Calculated properties

compound & space group & theory & result \\
\hline
AgReO$_4$ & Cmcm & DFT (r2SCAN) & conventional cell volume 404.9 Å³; number of atoms in the cell 24 \\
NbS$_2$ & P6$_3$/mmc & PBE+D3(BJ) & cell volume V (Z = 2) 108.9 Å³ \\
Ca3Ir2Ge3 & Cmcm & DFT (r2SCAN) & volume of the unit cell 661.1 Å³; number of atoms in the cell 32 \\
Pd2InSn & P4/mmm & DFT-PBEsol & unit cell volume (4 atoms) 70.37 Å³; volume per atom 17.59 Å³ \\
SnSe$_7$ & I4/mmm & r2SCAN+rVV10 & conventional cell volume 365.3 Å³; number of atoms in the cell 16 \\
TlGaTe$_2$ & I4/mcm & rev-vdW-DF2 & unit cell volume 494.1 Å³; number of formula units Z 4 \\
AgGaTe$_2$ & I$\bar{4}$2d & DFT (r2SCAN) & cell volume V 491.4 Å³; number of atoms in the cell 16 \\
Ga$_7$AlAs$_6$Sb$_2$ & Pm & MACE-MPA-0 (machine-learned potential) & conventional cell volume 403.4 Å³; number of formula units Z 1 \\
BaAl$_4$ & I4/mmm & DFT-PBE & unit cell volume (Z = 2) 236.6 Å³ \\
Sr$_7$Pa$_4$TiF$_{44}$ & P1 & DFT (r2SCAN) & unit cell volume (56 atoms) 907.8 Å³ \\
SnO$_2$ & P6$_2$22 & rigid-ion Morse (force field) & unit-cell volume 216.3 Å³; number of formula units Z 3; volume per atom 24.03 Å³ \\
TaNbRu$_2$ & P2/m & DFT-PBEsol & unit-cell volume 123.8 Å³; number of formula units Z 2 \\
Na$_2$BaMnO$_4$F & I4/mcm & DFT (r2SCAN) & unit cell volume 502.2 Å³; number of formula units Z 4; volume per atom 13.95 Å³ \\
SnC & Fm-3m & DFT (LDA) & unit cell volume 105.4 Å³; number of formula units Z 4; volume per atom 13.17 Å³ \\
Mo$_3$W$_3$Pt$_2$ & C2 & BEEF-vdW & cell volume 256.0 Å³; number of atoms in the cell 16; volume per atom 16.00 Å³ \\
Cs$_2$SnBr$_4$I$_2$ & I4/mmm & DFT (r2SCAN) & cell volume (Z = 2) 721.3 Å³ \\
Ta & Im$\bar{3}$m & spline MEAM (force field) & volume of the unit cell 36.71 Å³; number of atoms in the cell 2 \\
Cu$_2$ScInW$_4$O$_{16}$ & C2 & PET-OMAD-S (machine-learned potential) & unit-cell volume (Z = 2) 546.5 Å³; volume per atom 11.39 Å³ \\
Sc2Ru3Sn & Cmmm & PET-MAD-S 1.6 (machine-learned potential) & conventional cell volume 194.6 Å³; number of atoms in the cell 12; volume per atom 16.22 Å³ \\
Y$_2$Zr$_3$Rh$_2$ & C2/c & DFT (r2SCAN) & unit cell volume 650.2 Å³; number of atoms in the cell 28 \\
SrCa2P2 & P-3m1 & hybrid DFT (HSE06) & unit cell volume 143.2 Å³; number of formula units Z 1 \\
Zr2Ti2Hf3Si5 & C2 & PET-MAD-S 1.6 (machine-learned potential) & unit cell volume (24 atoms) 426.0 Å³ \\
Y$_2$Hf$_3$N$_4$ & P$\bar{3}$m1 & PET-OMat-S (machine-learned potential) & cell volume V 127.6 Å³; number of formula units Z 1 \\
Sc$_2$CO & R$\bar{3}$m & DFT (r2SCAN) & unit cell volume (hexagonal axes) 143.6 Å³; number of formula units Z 3 \\